α-GeTe | PBEsol0 | calculated direct gap Eg,dir 1.625 eV
cubic zinc telluride ZnTe [F-43m] | PBEsol | a 6.071 Å | theoretical density 5.727 g/cm^3 | mean NN distance 2.629 Å | avg. distance from Te to its 4 NNs 2.629 Å [experiment: a = 6.07 Å (zinc blende), density 5.636 g/cm³ (cubic, single crystal, 298 K)]
LiAu3 [Pm-3m] | r²SCAN | theoretical density 15.23 g/cm^3 | energy relative to the most stable decomposition products -25 meV/atom | atomisation energy per atom 3.33 eV/atom | N(EF) 0.29 per eV per atom
alpha-AlF3 [R-3c], biaxial ε∥ = -3%, (0001) plane | PBE0@PBE | calculated band gap 11.30 eV [experiment: unstrained AlF3 (R-3c): band gap 11.0 eV (approximate value)]